Crystal & Space group & Case & Method & Result \\
\hline
Sc$_{2}$V$_{3}$Si$_{4}$ & P2$_{1}$/c & - & r²SCAN & largest local spin moment inside an integration sphere 0.57 Bohr magnetons \\
Mn3Sn2V(PO4)6 & R3 & - & r2SCAN+U & Mn 3d electron count per atom (filled states) 5.0; Mn 3d-band center vs. VBM (occupied states) -3.05 eV; Sn 5s electron count per atom (filled states) 1.3; Sn 5s-band center vs. VBM (occupied states) -5.04 eV; Sn 5p electron count per atom (filled states) 0.8; Sn 5p-band center vs. VBM (occupied states) -6.03 eV \\
LaAg$_{2}$In$_{2}$ & I4/mmm & - & r²SCAN & formation energy per atom -0.38 eV/atom \\
Ba$_{6}$AuAs$_{2}$ & C2/m & - & r2SCAN+rVV10 & formation energy per atom -0.87 eV/atom \\
Ba$_{2}$FeV$_{2}$O$_{9}$ & P2$_{1}$/m & - & r2SCAN+U & bulk modulus K 56 GPa \\
Mg$_{4}$Pd$_{2}$CuAg & R$\bar{3}$m & - & r²SCAN & density of states at the Fermi energy 0.34 per eV per atom \\
CaRuPdGe2 & I-4m2 & - & r²SCAN & mean atomic volume 18.2 Å3/atom \\
Cu$_{3}$Cr$_{8}$SnS$_{16}$ & R3m & - & r²SCAN & ω$_{max}$ 391 cm^-1; first moment of the normalized phonon density of states 240 cm^-1; Debye temperature from the first moment of the phonon density of states 461 K; max. phononic bandgap width 7 cm^-1; ZPE 44.7 meV atom⁻¹; gravimetric heat capacity at constant volume (298 K) 0.499 J g⁻¹ K⁻¹ \\
LiCoP(102) surface & Pnma & no spin & r²SCAN & specific surface energy 1.29 J m-2 \\
Y3NbN4 & Cmmm & - & r²SCAN & unscreened free-carrier plasma energy ħω_p 4.73 eV; minimum unscreened ħω_p over polarizations 4.31 eV; position of the lowest plasmon resonance 2.05 eV; width of the transparency window above the plasmon 0.28 eV; plasmonic figure of merit −ε′/ε″ at 633 nm 0.50; solar absorptance α$_{s}$ (opaque) 49 % \\
GdBiTe$_{3}$ & R3m & - & r2SCAN+rVV10 & phonon mean-free-path at a normalised accumulated thermal conductivity of 0.5 at 300 K (Peierls–Boltzmann equation, r²SCAN) 38.0 nm; four-phonon contribution to the total scattering rate of heat-carrying phonons at 300 K (BTE, r2SCAN) 6.5 % \\
SrAlSbO$_{5}$ & C2/c & - & r2SCAN shifted to the HSE06 gap & n(589 nm) at 16° from c 1.76; refractive index at 589 nm in a direction 40° from the a axis 1.78; refractive index at 589 nm for light polarized along b 1.80 \\